Simulation summary

r²SCAN shifted to the HSE06 gap predicts that tetragonal BaScS2F in P4/mmm, #123 has a theoretical onset above band gap of 0.39 eV, an onset of direct absorption at 10 per μm of 3.22 eV, a direct absorption at 589 nm of 0.00 per μm and an efficiency of an ideal solar cell 0.5 μm thick by direct absorption of 7.9 %.

r²SCAN shifted to the HSE06 gap predicts that monoclinic NbP3O9 in Cc, #9 has a theoretical onset above band gap of 0.08 eV, an onset of direct absorption at 10 per μm of 2.22 eV, a direct absorption at 589 nm of 0.56 per μm and an efficiency of an ideal solar cell 0.5 μm thick by direct absorption of 9.1 %.

r²SCAN+rVV10 shifted to the HSE06 gap gives monoclinic Na2Tl3GaBr6 in C2/m, #12 a theoretical onset above band gap of 0.10 eV, an onset of direct absorption at 10 per μm of 3.73 eV, a direct absorption at 589 nm of 0.00 per μm and an efficiency of an ideal solar cell 0.5 μm thick by direct absorption of 7.6 %.

r²SCAN+rVV10 shifted to the HSE06 gap predicts that tetragonal Ba6Bi4O in P4/mnc, #128 has a theoretical onset above band gap of 0.13 eV, an onset of direct absorption at 10 per μm of 0.69 eV, a direct absorption at 589 nm of 28 per μm and an efficiency of an ideal solar cell 0.5 μm thick by direct absorption of 3.5 %.

r²SCAN+rVV10 shifted to the HSE06 gap predicts that C15H13NO3 in P-1 has a theoretical onset above band gap of 0.06 eV, an onset of direct absorption at 10 per μm of 3.08 eV, a direct absorption at 589 nm of 0.00 per μm and an efficiency of an ideal solar cell 0.5 μm thick by direct absorption of 9.1 %.

r²SCAN+rVV10 shifted to the HSE06 gap gives rhombohedral PbBi6PtI12 in R-3, #148 a theoretical onset above band gap of 0.39 eV, an onset of direct absorption at 10 per μm of 2.28 eV, a direct absorption at 589 nm of 1.1 per μm and an efficiency of an ideal solar cell 0.5 μm thick by direct absorption of 18.4 %.

r²SCAN+rVV10 shifted to the HSE06 gap gives rhombohedral K3In3SnS8 in R-3m, #166 a theoretical onset above band gap of 0.61 eV, an onset of direct absorption at 10 per μm of 4.07 eV, a direct absorption at 589 nm of 0.00 per μm and an efficiency of an ideal solar cell 0.5 μm thick by direct absorption of 5.2 %.

r²SCAN+rVV10 shifted to the HSE06 gap gives monoclinic Na2CaPuBr8 in P2/m, #10 a theoretical onset above band gap of 0.04 eV, an onset of direct absorption at 10 per μm of 4.38 eV, a direct absorption at 589 nm of 6.0 per μm and an efficiency of an ideal solar cell 0.5 μm thick by direct absorption of 29.5 %.

r²SCAN shifted to the HSE06 gap gives Li2CoAgH6 in P-3m1 a theoretical onset above band gap of 0.87 eV, an onset of direct absorption at 10 per μm of 4.35 eV, a direct absorption at 589 nm of 0.00 per μm and an efficiency of an ideal solar cell 0.5 μm thick by direct absorption of 1.6 %.

r²SCAN+rVV10 shifted to the HSE06 gap predicts that K2BaNp2S7 in I4/mmm has a theoretical onset above band gap of 0.00 eV, an onset of direct absorption at 10 per μm of 1.42 eV, a direct absorption at 589 nm of 13 per μm and an efficiency of an ideal solar cell 0.5 μm thick by direct absorption of 32.9 %.

r²SCAN+rVV10 shifted to the HSE06 gap gives TaTe4I in P-1 a theoretical onset above band gap of 0.15 eV, an onset of direct absorption at 10 per μm of 1.01 eV, a direct absorption at 589 nm of 32 per μm and an efficiency of an ideal solar cell 0.5 μm thick by direct absorption of 20.5 %.

r²SCAN+rVV10 shifted to the HSE06 gap predicts that monoclinic C7H9FO2 in C2/c, #15 has a theoretical onset above band gap of 0.00 eV, an onset of direct absorption at 10 per μm of 3.58 eV, a direct absorption at 589 nm of 0.00 per μm and an efficiency of an ideal solar cell 0.5 μm thick by direct absorption of 1.0 %.

r²SCAN shifted to the HSE06 gap gives Ba4CaCu2O6(CO3) in Amm2 a theoretical onset above band gap of 0.34 eV, an onset of direct absorption at 10 per μm of 3.95 eV, a direct absorption at 589 nm of 0.00 per μm and an efficiency of an ideal solar cell 0.5 μm thick by direct absorption of 8.3 %.

r²SCAN shifted to the HSE06 gap gives CaIr2P2 in P3221 a theoretical onset above band gap of 0.00 eV, an onset of direct absorption at 10 per μm of 0.89 eV, a direct absorption at 589 nm of 55 per μm and an efficiency of an ideal solar cell 0.5 μm thick by direct absorption of 24.2 %.

r²SCAN+rVV10 shifted to the HSE06 gap predicts that orthorhombic BaSr2Te3 in Immm, #71 has a theoretical onset above band gap of 0.54 eV, an onset of direct absorption at 10 per μm of 3.18 eV, a direct absorption at 589 nm of 0.00 per μm and an efficiency of an ideal solar cell 0.5 μm thick by direct absorption of 4.4 %.

r²SCAN+rVV10 shifted to the HSE06 gap gives monoclinic AgBiSnTe3 in P2_1/m, #11 a theoretical onset above band gap of 0.26 eV, an onset of direct absorption at 10 per μm of 1.33 eV, a direct absorption at 589 nm of 89 per μm and an efficiency of an ideal solar cell 0.5 μm thick by direct absorption of 23.2 %.